Computed values

In4Te2SeS [P3m1, no. 156]; PBE+D3(BJ); unit-cell volume (8 atoms) 248.8 Å³
Y4Si5Ge3 [C2]; optPBE-vdW; unit-cell volume 496.2 Å³; number of atoms in the cell 24; volume per atom 20.68 Å³
ReK2RbO4 [I-4, no. 82]; SevenNet-0 (machine-learned potential); unit-cell volume (Z = 2) 333.2 Å³
AuK [Fm-3m, no. 225]; r²SCAN+rVV10; unit-cell volume (Z = 4) 282.7 Å³
LaYGeI2 [R3m]; PBE+D3(BJ); unit-cell volume (hexagonal axes) 510.1 Å³; number of atoms in the cell 15
ordered Zr0.75Ti0.25Pd3 [P-3m1, no. 164]; hybrid DFT (HSE06); unit-cell volume (16 atoms) 249.8 Å³
Zn3CaSe4 [P-43m, no. 215]; DFT-LDA; unit-cell volume 198.8 Å³; number of formula units Z 1
Pb2LaBiO6 [C2/m]; SevenNet-0 (machine-learned potential); unit-cell volume 337.0 Å³; number of formula units Z 2; volume per atom 16.85 Å³
Ga4CuNi2Y [R-3m, no. 166]; PET-OMat-S (machine-learned potential); unit-cell volume (hexagonal axes) 376.4 Å³; number of formula units Z 3; volume per atom 15.68 Å³
Pd2La2S5 [P42/m, no. 84]; r²SCAN+rVV10; unit-cell volume (18 atoms) 398.2 Å³
Pt2RuSc3 [C2/m, no. 12]; DFT (r2SCAN); unit-cell volume 205.3 Å³; number of atoms in the cell 12
Zn2Pt2AgLa [Cccm, no. 66]; PET-OMAD-S (machine-learned potential); unit-cell volume 435.2 Å³; number of formula units Z 4; volume per atom 18.13 Å³